DFT results

DFT-r2SCAN gives a-Ti–Ca–La–W (58 at.% Ti, 24 at.% Ca, 12 at.% La and 6 at.% W) (remark: a learned potential made the glass; the alloy has partly unmixed) a S_vib(300 K) of 4.57 k_B per atom and a zero-point energy per atom of 27.4 meV atom⁻¹.